Computed values

crystal & space group & theory & result \\
\hline
C9H7NS & P212121 & r2SCAN+rVV10 & electron effective mass along the a axis 2.5 m_0; electron mass parallel to the b-axis 8.6 m_0; c-axis electron effective mass 23 m_0 \\
MgCO3 & Pnma & DFT (r2SCAN) & electron effective mass along the a axis 1.5 m_0; c-axis electron effective mass 1.7 m_0; electron mass parallel to the b-axis 4.6 m_0 \\